- tetragonal Mg4S2TeSe (space group No. 115): PET-OMat-S (machine-learned potential) unit-cell volume 425.5 Å³, number of formula units Z 2, volume per atom 26.59 Å³
- orthorhombic La2SnO5 (space group No. 55): MACE-MPA-0 (machine-learned potential) unit-cell volume 221.6 Å³, number of atoms in the cell 16, volume per atom 13.85 Å³
- trigonal WMoS2Se2 (space group No. 156): PBE+D3(BJ) volume of the unit cell 110.9 Å³, number of formula units Z 1
- orthorhombic Bi2Se3 (space group No. 62): PET-OMat-S+D3(BJ) (machine-learned potential) volume of the unit cell (Z = 4) 546.0 Å³
- monoclinic Hf2GeO6 (space group No. 15): DFT-r2SCAN volume of the conventional unit cell (36 atoms) 390.2 Å³
- orthorhombic Mg5Au6Ge (space group No. 65): DFT-r2SCAN unit cell volume (Z = 2) 421.2 Å³, volume per atom 17.55 Å³
- hexagonal LaTeF (space group No. 187): r2SCAN+D3(BJ) conventional cell volume (3 atoms) 72.15 Å³
- cubic LiCu3TiS4 (space group No. 215): DFT-r2SCAN volume of the unit cell 164.1 Å³, number of formula units Z 1
- cubic Ti3Co (space group No. 221): MEAM (force field) conventional cell volume 59.52 Å³, number of formula units Z 1
- tetragonal LaSn2Pb (space group No. 123): PET-OMat-S (machine-learned potential) volume of the conventional unit cell 115.6 Å³, number of atoms in the cell 4
- cubic PdAu (space group No. 221): DFT-r2SCAN volume of the unit cell (2 atoms) 32.54 Å³
- monoclinic SnGe7Se5S3 (space group No. 6): rev-vdW-DF2 volume of the conventional unit cell (16 atoms) 367.1 Å³
- monoclinic Y2OS2 (space group No. 14): DFT-r2SCAN conventional cell volume (Z = 4) 386.6 Å³
- monoclinic RbLi3TiS4 (space group No. 3): r2SCANh unit cell volume (9 atoms) 232.8 Å³
- hexagonal Hf2Al3C4 (space group No. 194): DFT-r2SCAN unit cell volume 211.1 Å³, number of formula units Z 2
- tetragonal BaTiSb2 (space group No. 139): DFT-PBEsol conventional cell volume 489.3 Å³, number of atoms in the cell 16
- rhombohedral Bi2MnTe4 (space group No. 166): revPBE (remark: it relaxed far from the starting structure) volume of the unit cell (hexagonal axes, Z = 3) 866.9 Å³
- trigonal Mg3Al2Sb4 (space group No. 164): DFT-HSE06 unit cell volume (9 atoms) 254.3 Å³, volume per atom 28.26 Å³
- orthorhombic TmNi4Ge (space group No. 65): DFT-r2SCAN cell volume V (12 atoms) 161.3 Å³
- monoclinic K2HgSiS3Se (space group No. 8): DFT-HSE06 unit-cell volume 429.2 Å³, number of atoms in the cell 16, volume per atom 26.83 Å³
- hexagonal Mn4ZnSiC2 (space group No. 187): DFT-r2SCAN unit cell volume (Z = 1) 87.36 Å³
- monoclinic Ag8In3 (space group No. 12): DFT-r2SCAN unit cell volume (22 atoms) 407.2 Å³
- rhombohedral LiPd4AuAl2 (space group No. 166): DFT-PBEsol unit cell volume (hexagonal axes) 339.2 Å³, number of atoms in the cell 24
- monoclinic SrCaSb2N2 (space group No. 6): DFT-HSE06 unit-cell volume 134.3 Å³, number of formula units Z 1